{"compound": "Ir7Sc", "space_group": "Fm-3m, no. 225", "method": "DFT-r2SCAN", "remark": "metallic, and in good metals electrons carry most of the heat", "B/G": 1.61, "P-wave velocity VP [km s⁻¹]": 5.45, "shear wave velocity [km s⁻¹]": 3.18, "average sound velocity [km s⁻¹]": 3.53, "Debye temperature θD [K]": 430, "minimum lattice contribution to the thermal conductivity [W/(m K)]": 1.1}
{"compound": "L12 Ni3Fe", "space_group": "Pm-3m, no. 221", "system": "at 600 K", "method": "DFT-r2SCAN", "remark": "metallic, and in good metals electrons carry most of the heat; by PBEsol, their part is 370 W/(m K) at 300 K; the lattice part leaves out scattering by electrons, so may be too high", "lattice thermal conductivity [W/(m K)]": 14, "κ_lat without phonon-isotope scattering [W/(m K)]": 15, "lattice thermal conductivity at a crystallite size of 100 nm [W/(m K)]": 12, "phononic thermal diffusivity [mm²/s]": 3.7, "volumetric heat capacity at constant volume [MJ/(m³ K)]": 3.73, "anharmonic linewidth/frequency (heat-capacity-weighted, %)": 1.2}
{"compound": "ErS2", "space_group": "P21/c", "method": "DFT-r2SCAN", "optical permittivity ε_opt": 8.90, "ionic dielectric constant": 12.6, "index of refraction": 2.98, "optical birefringence": 0.585, "normal-incidence reflectance below the band gap": 0.248, "high-frequency polarizability α∞ [Å³ per formula unit]": 10.1}
{"compound": "LiCa3OsO6", "space_group": "R-3c", "method": "HSE06, corrected for spin-orbit coupling", "calculated electronic band gap [eV]": 2.5}